Computed values

crystal & space group & method & result \\
\hline
hexagonal AsCl$_{2}$NaSr$_{2}$ & P$\bar{6}$m2 & MACE-MPA-0 (machine-learned potential) & unit cell volume 182.3 Å³; number of formula units Z 1 \\
orthorhombic lithium selenoindate & - & CHGNet 0.3.0 (machine-learned potential) & unit cell volume 435.9 Å³; number of formula units Z 4 \\
monoclinic AcK$_{2}$SbTe$_{4}$ & P2/m & PBEsol & unit cell volume 300.7 Å³; number of atoms in the cell 8; volume per atom 37.58 Å³ \\
TiIr & Cmcm & OFR2 & unit cell volume (16 atoms) 235.3 Å³ \\
rhombohedral Co$_{2}$CuNi & R3m & PBEsol & unit cell volume (hexagonal axes, Z = 3) 127.2 Å³; volume per atom 10.60 Å³ \\
orthorhombic Nb$_{2}$O$_{8}$TiW & Cmmm & r²SCAN & unit cell volume 271.7 Å³; number of atoms in the cell 24 \\
monoclinic O$_{2}$RbSb & C2/c & HSE06 & unit cell volume 349.4 Å³; number of formula units Z 4; volume per atom 21.84 Å³ \\
orthorhombic Co$_{5}$V & Cmmm & MACE-MPA-0 (machine-learned potential) & unit cell volume 131.7 Å³; number of atoms in the cell 12 \\
orthorhombic K$_{2}$Pt$_{3}$Se$_{4}$ & Fmmm & WC & unit cell volume (Z = 4) 927.5 Å³ \\
RbLi2CuS2 & I4/mmm & HSE06 & unit cell volume 263.8 Å³; number of atoms in the cell 12 \\
monoclinic AuBrF & C2/m & r²SCAN & unit cell volume 540.2 Å³; number of formula units Z 8 \\
WSe3 & Im-3 & PET-OMAD-S (machine-learned potential) & unit cell volume 701.2 Å³; number of formula units Z 8 \\
cubic NbO$_{3}$Sr & - & PBEsol & unit cell volume 64.62 Å³; number of formula units Z 1 \\
monoclinic Ba$_{2}$CaSe$_{6}$Ta & C2/m & r²SCAN & unit cell volume 583.5 Å³; number of formula units Z 2 \\
hexagonal B$_{3}$Pd$_{7}$ & P6$_{3}$mc & r²SCAN & unit cell volume (20 atoms) 246.6 Å³ \\
trigonal CdSSeZn & P3m1 & PBE & unit cell volume 396.6 Å³; number of formula units Z 4 \\